Calculated properties

According to r²SCAN+rVV10, Be2Ge2As3P (C2) has a maximum acousto-optic figure of merit M2 for longitudinal waves of 18.03 10⁻¹⁵ s³/kg, a maximum Brillouin figure of merit n⁷p²/(ρv) of 143 10⁻⁹ m² s/kg, a pressure derivative of the average refractive index (dn/dP) of -7.94 10⁻³ per GPa and a highest photoelastic stress coefficient of 17.1 per TPa.

At the r²SCAN+rVV10 level, monoclinic LiLa(CO₃)₂ (C2/c, no. 15) shows a maximum acousto-optic figure of merit M2 for longitudinal waves of 1.66 10⁻¹⁵ s³/kg, a maximum Brillouin figure of merit n⁷p²/(ρv) of 94.2 10⁻⁹ m² s/kg, a pressure derivative of the average refractive index (dn/dP) of 3.04 10⁻³ per GPa and a highest photoelastic stress coefficient of 8.60 per TPa.